First-principles data

Formula & Functional & Remark & Result \\
\hline
L21 Co2FeAl (111)/fcc Pb (111) stack & r2SCAN+rVV10 & - & work of separation 2.45 J m-2; shortest film–substrate distance 2.60 Å; contact potential difference Φ(Co2FeAl) − Φ(Pb) 0.42 eV \\
F-43m BeTe(110) on Fm-3m Mg2Ge(111) & r2SCAN+rVV10 & - & work of separation 0.33 J m-2; shortest film–substrate distance 2.96 Å; interface dipole (ID) 0.08 eV \\
cubic CoSi (111)/trigonal CaO2H2 (0001) stack & r2SCAN+rVV10 & this method failed a lab check: work of separation & work of separation 0.60 J m-2 \\
orthorhombic Ag2GeS3 (100)/monoclinic HfO2 (11-1) stack & r2SCAN+rVV10 & - & work of separation 0.44 J m-2; shortest film–substrate distance 2.34 Å; interface dipole (ID) 0.36 eV \\
orthorhombic Mo2C (101)/tetragonal MoSi2 (101) stack & r2SCAN+rVV10 & - & work of separation 4.06 J m-2; shortest film–substrate distance 2.02 Å; contact potential difference Φ(Mo2C) − Φ(MoSi2) -1.08 eV \\
Pnma Sb2S3(100) on R-3m La2GeI2(0001) & r2SCAN+rVV10 & - & work of separation 0.179 J m-2; shortest film–substrate distance 3.75 Å; interface dipole (ID) 0.0353 eV \\
trigonal La2O3 (01-11)/hexagonal AlN (11-20) stack & r2SCAN+rVV10 & - & work of separation 2.39 J m-2; shortest film–substrate distance 1.83 Å; interface dipole (ID) -1.78 eV \\
I4/mmm Ba2HfS4(001) on Pn-3m SiC2N4(100) & r2SCAN+rVV10 & - & work of separation 0.264 J m-2; shortest film–substrate distance 2.84 Å \\
cubic TiN (100)/hexagonal Li3As (0001) stack & r2SCAN+rVV10 & this method failed a lab check: work of separation & work of separation 0.839 J m-2 \\
loellingite FeAs2 (010)/orthorhombic CsS (011) stack & r2SCAN+rVV10 & - & work of separation 0.307 J m-2; shortest film–substrate distance 3.56 Å; interface dipole (ID) 2.15 eV \\
tetragonal BaTiO3 (110)/tetragonal MnF2 (110) stack, lattice match 2 & r2SCAN+rVV10 & - & work of separation 1.42 J m-2; shortest film–substrate distance 1.98 Å; interface dipole (ID) -0.705 eV \\
rock-salt CdO (100)/cubic AlAs (110) stack & r2SCAN+rVV10 & - & work of separation 1.38 J m-2; shortest film–substrate distance 1.76 Å \\
cubic CdTe (110)/rhombohedral BaTiO3 (11-20) stack & r2SCAN+rVV10 & - & work of separation 0.400 J m-2; shortest film–substrate distance 2.20 Å; interface dipole (ID) 0.526 eV \\
tetragonal TeO2 (101)/trigonal SrMg2Bi2 (10-11) stack & r2SCAN+rVV10 & - & work of separation 0.918 J m-2; shortest film–substrate distance 1.96 Å; interface dipole (ID) 0.0221 eV \\
orthorhombic YCuS2 (101)/monoclinic Bi2Se3O10 (100) stack & r2SCAN+rVV10 & - & work of separation 0.48 J m-2; shortest film–substrate distance 2.16 Å; interface dipole (ID) 0.40 eV \\
P-6m2 TaN(10-10) on C2/m CuNbO3(110) & r2SCAN+rVV10 & this method failed a lab check: work of separation & work of separation 1.67 J m-2 \\
tetragonal AgInSe2 (101)/cubic SrO (100) stack & r2SCAN+rVV10 & - & work of separation 0.48 J m-2; shortest film–substrate distance 2.24 Å; interface dipole (ID) 1.74 eV \\
cubic RuAl (111)/cubic ZnS (111)A stack, lattice match 3 & r2SCAN+rVV10 & this method failed a lab check: work of separation & work of separation 2.11 J m-2 \\
tetragonal Mo5Si3 (100)/cubic HfN (100) stack & r2SCAN+rVV10 & - & work of separation 3.21 J m-2; shortest film–substrate distance 2.21 Å; contact potential difference Φ(Mo5Si3) − Φ(HfN) 2.13 eV \\
cubic SrTiO3 (110)/cubic BeS (110) stack & r2SCAN+rVV10 & - & work of separation 1.31 J m-2; shortest film–substrate distance 1.56 Å; interface dipole (ID) -1.82 eV \\
tetragonal LaOCl (001)/orthorhombic Sr2PdO3 (001) stack & r2SCAN+rVV10 & - & work of separation 0.449 J m-2; shortest film–substrate distance 2.96 Å; interface dipole (ID) 0.499 eV \\
I-42d CdGeAs2(101) on P63/mmc MoSe2(0001) & r2SCAN+rVV10 & - & work of separation 0.233 J m-2; shortest film–substrate distance 3.14 Å; interface dipole (ID) 0.00116 eV \\
orthorhombic NbB (001)/tetragonal Ba2ZrO4 (001) stack & r2SCAN+rVV10 & this method failed a lab check: work of separation & work of separation 1.81 J m-2 \\
R-3 CaSnF6(01-12) on P63mc InN(10-10) & r2SCAN+rVV10 & - & work of separation 0.822 J m-2; shortest film–substrate distance 2.20 Å; interface dipole (ID) 0.136 eV \\
fcc Cu (111)/palmierite-type Ba3V2O8 (0001) stack & r2SCAN+rVV10 & this method failed a lab check: work of separation & work of separation 0.407 J m-2 \\
orthorhombic PtSi (011)/fcc Cu (111) stack & r2SCAN+rVV10 & - & work of separation 2.77 J m-2; shortest film–substrate distance 2.21 Å; contact potential difference Φ(PtSi) − Φ(Cu) 0.0969 eV \\
film of Pt (001) on SnO2-ended BaSnO3 (001) & r2SCAN+rVV10 & this method failed a lab check: a work of adhesion's change between two substrates & work of separation 1.97 J m-2; adhesion work (no more than twice the surface energy of the metal) 1.97 J m-2; wetting angle θ 102 degrees \\
cubic YMg (100)/tetragonal GeO2 (100) stack & r2SCAN+rVV10 & this method failed a lab check: work of separation & work of separation 3.33 J m-2 \\
rhombohedral AgInO2 (01-12)/tetragonal GeO2 (100) stack & r2SCAN+rVV10 & - & work of separation 0.815 J m-2; shortest film–substrate distance 1.84 Å; interface dipole (ID) -1.56 eV \\
α-SrBr2 (100)/cubic Ge (111) stack & r2SCAN+rVV10 & - & work of separation 0.713 J m-2; shortest film–substrate distance 2.51 Å; interface dipole (ID) -0.576 eV \\
tetragonal TaO2 (110)/tetragonal ZnP2 (001) stack & r2SCAN+rVV10 & this method failed a lab check: work of separation & work of separation 0.940 J m-2 \\
zinc-blende ZnTe (110)/trigonal MgAl2C2 (0001) stack & r2SCAN+rVV10 & - & work of separation 0.547 J m-2; shortest film–substrate distance 2.10 Å; interface dipole (ID) 1.05 eV \\